DFT results

At the DFT-PBEsol level, Ga4NP3 (Amm2) shows a volume of the conventional unit cell of 283.9 Å³, a number of atoms in the cell of 16 and a volume per atom of 17.75 Å³.
At the r2SCAN+rVV10 level, RbSnP (P63mc) shows a volume of the conventional unit cell (6 atoms) of 185.5 Å³.